Simulation summary

[band alignment in G0W0 (on r2SCAN's bands)] spinel MgGa₂O₄(100) (Fd3̄m): surface ionisation energy by G0W0 at the most stable face = 8.33 eV, surface electron affinity by G0W0 = 2.29 eV